Simulation summary

crystal; space group; theory; CIELAB lightness; colour parameter a*; b* (CIELAB color); C* value in CIELAB color space
Fe2TaHf; #225; r²SCAN; 78; 1; 1; 1
MgMnP; P4/nmm; r²SCAN; 70; 1; 4; 5
Bi2In15Ba2; #166; r²SCAN; 90; 1; -2; 2
La4P3Cl; #65; r²SCAN+rVV10; 56; -4; -4; 6
Ga6Ni10B; #162; r²SCAN; 74; 1; 7; 7
Ga3PtLa2; #25; r²SCAN; 72; 0.00; 3; 3
Mn2Fe3Ge; I41/amd; r²SCAN; 82; 0.00; 4; 4
Sr2Pt4Sn3Sb; P-4m2; r²SCAN; 82; -1; 12; 12